Computed values

| formula | symmetry | theory | result |
|---|---|---|---|
| FrYbI3 | Cmcm | r²SCAN+rVV10 | unit-cell volume (20 atoms) 868.2 Å³ |
| cubic intermetallic MoAg | Pm-3m, #221 | PW91 | unit cell volume (2 atoms) 33.47 Å³ |
| MnNi6AlH2 | Fm-3m | DFT (r2SCAN) | unit cell volume (40 atoms) 371.6 Å³ |
| orthorhombic B<sub>4</sub>NPAs<sub>2</sub> | Pmm2, #25 | GFN1-xTB (tight binding) | conventional cell volume 115.5 Å³; number of atoms in the cell 8; volume per atom 14.44 Å³ |
| trigonal Li<sub>2</sub>ThN<sub>2</sub> (lithium thorium nitride) | P-3m1, #164 | r²SCAN+rVV10 | unit-cell volume (Z = 1) 64.50 Å³ |
| orthorhombic TiTa<sub>2</sub>SbTe<sub>6</sub> | Fmm2, #42 | r²SCAN+rVV10 | unit cell volume (80 atoms) 1906 Å³; volume per atom 23.83 Å³ |
| CuBC4N4 | P-43m | r²SCAN+D4 | unit cell volume (10 atoms) 154.9 Å³; volume per atom 15.49 Å³ |
| Cu2Sb-type Fe<sub>2</sub>As | - | PET-OMat-S (machine-learned potential) | cell volume V (Z = 2) 80.20 Å³ |
| monoclinic In<sub>4</sub>PO<sub>4</sub>I | C2/m, #12 | DFT (PBEsol) | cell volume V (Z = 2) 376.8 Å³ |
| hexagonal SiC | P-6m2, #187 | DFT (r2SCAN) | cell volume 43.98 Å³; number of formula units Z 2 |
| monoclinic BAsO<sub>3</sub>Se | P2<sub>1</sub>, #4 | r²SCAN+rVV10 | unit cell volume (Z = 4) 398.6 Å³ |
| GaAl2N3 | Imm2 | PET-OMAD-S (machine-learned potential) | volume of the unit cell 129.4 Å³; number of formula units Z 2 |